Calculated properties

r2SCAN run on Ca2MgAu6 in P-3m1, No. 164 finished: ⟨q_Bader⟩(Ca) = 1.47 e, ⟨q_Bader⟩(Mg) = 1.58 e, ⟨q_Bader⟩(Au) = -0.75 e